Computed values

RbCdSbBr3Cl3 (space group P1) was studied in r²SCAN+SOC, where its energy of mixing from RbCdSbCl6 and RbCdSbBr6 in the P312 structure equals -1.082 meV/atom.